monoclinic BiFeCr2O8 (C2/m) / r2SCAN+U / Fe atomic magnetic moment μ(Fe) 3.96 μ_B / Cr atomic magnetic moment μ(Cr) -1.72 μ_B
tetragonal Ta5NbRh2 (P-4m2) / r²SCAN / PDOS(EF) of tantalum 5d orbitals per eV per atom of Ta 0.36 / PDOS(EF) of niobium 4d orbitals per eV per atom of Nb 0.44 / PDOS(EF) of rhodium 4d orbitals per eV per atom of Rh 0.30
AgSeO4 (C2/c) / r²SCAN / Curie point Tc 29 K / T_ord (mean field) 39 K / θCW 39 K / energy span of the magnon dispersion 36 meV / spin wave stiffness parameter Dsw 80 meV Å² / exchange stiffness coefficient 0.34 pJ/m
orthorhombic SrCaAl4O8 (Imm2) / r²SCAN / bulk elastic modulus 97 GPa
tetragonal TiWCu (I4mm) / vdW-DF2 / calculated energy band gap 0.00 eV
rhombohedral YScO2 (R-3m) / r²SCAN / C11 181 GPa / C12 68.7 GPa / C13 91.4 GPa / C33 276 GPa / C44 55.3 GPa / C14 -12.6 GPa
rhombohedral MgGeTe2 (R-3m), vanadium incorporated on the Mg sublattice / r2SCAN+rVV10 with HSE06 band edges / zero-phonon energy for electron capture at a centre of charge +1 0.45 eV / relaxation energy E_rel (electron capture, initial charge +1) 0.13 eV / vertical emission energy for radiative electron capture by the +1 state 0.32 eV / photoluminescence linewidth at 300 K for recombination of a conduction-band electron with the defect in charge state +1 0.19 eV
Lu3O4Br (P4/mmm) / WC / calculated energy band gap 1.04 eV
monoclinic Na2TiSb2S6 (C2/m) / r²SCAN / conduction-band effective mass along a 2.2 m_e / electron effective mass along b 3.1 m_e / effective mass of electrons along the ab-plane normal 20 m_e
MgCdZnAs2 (I41/acd) / r²SCAN / volume 23.1 A^3/atom
hexagonal InAlO3 (P6_3/mmc) / HSE06 / magnetization M 0.00 μ_B/atom
defect chalcopyrite ZnGa2Se4 (I-4) / r2SCAN+rVV10 / theoretical density 5.21 g/cm³ / energy above the convex hull of competing phases -28 meV/atom / crystal binding energy relative to isolated atoms 3.41 eV per atom [experimental value: density = 5.21 g/cm³ (defect chalcopyrite, structure uncertain)]
tetragonal MgZrN2 (I4_1/amd), Mg interstitial, under the most favorable growth conditions for the defect / r2SCAN with HSE06 band edges (remark: further charges may be stable) / defect formation energy of the +2 charge state for EF at the valence band edge 1.57 eV / defect formation energy of the +1 charge state for EF at the valence band edge 3.16 eV / defect formation energy of the 0 charge state for EF at the valence band edge 4.75 eV
rhombohedral MoF3 (R-3c) / r2SCAN+U / Vzz at the Mo nucleus -1.11 ×10²¹ V/m² / EFG asymmetry parameter η at the Mo site 0.00 / unsigned quadrupole coupling constant (QCC) of Mo 0.589 MHz / highest Mo NQR frequency 0.177 MHz / Vzz at the F nucleus 11.3 ×10²¹ V/m² / EFG asymmetry parameter η at the F site 0.28
SrCdO2 (Pmmn) / r²SCAN / ΔHf -2.11 eV per atom
orthorhombic SrAgPaS4 (Imma) / r2SCAN+rVV10 / Vzz at the Ag nucleus -5.10 ×10²¹ V/m² / EFG asymmetry parameter η at the Ag site 0.76 / Vzz at the Sr nucleus -4.28 ×10²¹ V/m² / EFG asymmetry parameter η at the Sr site 0.43 / unsigned quadrupole coupling constant (QCC) of Sr 31.6 MHz / highest Sr NQR frequency 5.18 MHz
AuSb2S2 (P21/m) / r2SCAN+rVV10 (remark: metallic, and in good metals electrons carry most of the heat) / ratio of bulk to shear moduli (K/G) 2.32 / speed of longitudinal sound waves 2.25 km s⁻¹ / shear sound velocity 1.18 km s⁻¹ / mean acoustic wave velocity 1.32 km s⁻¹ / Debye temp. 132 K / minimum lattice contribution to the thermal conductivity 0.29 W/(m·K)
C15b MgCu4Sn / r2SCAN, from the optical spectrum / intraband plasma frequency 4.28 eV
LiHgI (Cmcm) / r2SCAN+rVV10 / E_above_hull 178 meV/atom / crystal binding energy relative to isolated atoms 2.00 eV per atom / theoretical density 5.35 g/cm³ / energy of formation including the spin-orbit interaction -0.701 eV per atom
CdSiP2 chalcopyrite, Cd on the P site / DD-RSH-CAM (remark: further charges may be stable) / (3+/2+) triple donor level above the valence band 0.08 eV / (3+/2+) triple donor level below the conduction band 1.96 eV / (2+/+) double donor level above the valence band 0.34 eV / (2+/+) double donor level below the conduction band 1.70 eV / (+/0) donor level above the valence band 1.36 eV / (+/0) donor level below the conduction band 0.68 eV
monoclinic Mg2Zn2SnGeO8 (C2/m) / HSE06 / calculated lowest direct bandgap 4.088 eV
orthorhombic Mg4ZnSiAl4 (Pmmm), (1+1) SL / WC (remark: doubtful) / N(E) within ~0.4 eV of EF 0.373 states/eV per atom
phosgenite-type Pb2(CO3)Br2 / r²SCAN / average on-site force constant of Pb 67 N/m / average on-site force constant of C 843 N/m / average on-site force constant of O 364 N/m / average on-site force constant of Br 36 N/m
orthorhombic NiVO4 (Cmcm) / r2SCAN+U / ΔHf -1.69 eV per atom